Simulation summary

* FeNiRh2 [P4/mmm]: DFT-r2SCAN V<sub>zz</sub>(Fe) -1.72 ×10²¹ V/m², EFG asymmetry parameter η at the Fe site 0.00, V<sub>zz</sub>(Ni) -0.61 ×10²¹ V/m², EFG asymmetry parameter η at the Ni site 0.00, abs(C<sub>Q</sub>) for Ni 2.40 MHz, highest Ni NQR frequency 1.20 MHz